DFT results

r²SCAN+U predicts that rhombohedral WVYLiO6 in R3 has a crystal density of 6.22 g/cm^3 and an energy above the lowest-energy combination of other phases of 102 meV atom⁻¹.
r²SCAN+rVV10 predicts that NiSb(0001) on a Zn3P2(101) substrate has a minimum interfacial distance of 2.16 Å.
r²SCAN with HSE06 band edges predicts that the oxygen self-interstitial in monoclinic ZnMg5O6 in C2/m (at the allowed chemical potentials that minimize its formation energy) (remark: further charges may be stable) has a ΔH_f (E_F = E_VBM + E_g/2) of 3.63 eV.
DFT-HSE06 predicts that C28H20Cl6FeN4 in P-1 has a calculated bandgap of 3.1 eV.
DFT-r2SCAN gives hexagonal Ca3La3B5O15 in P63mc a pressure derivative of the band gap of 52.7 meV/GPa, a calculated dE_g/d ln V of -6.34 eV, a calculated volume deformation potential of the minimum direct band gap of -6.41 eV and a bulk modulus (K) of 120 GPa.
DFT-HSE06 predicts that BaSr3Zr4O12 in Pm has a calculated band gap including spin-orbit coupling of 5.13 eV.
DFT-r2SCAN predicts that orthorhombic WSrON2 in Pca21 (remark: signs depend on the cell's orientation) has a r33^el of -1.78 pm/V, a r51^el of -1.72 pm/V, a r42^el of -1.59 pm/V, a r13^el of -1.32 pm/V and a r23^el of -1.43 pm/V.
DFT-PBEsol predicts that RuPt2NiAl4 in Cmmm (+2% biaxial strain in the (010) plane) has an atomic volume of 13 Å3/atom.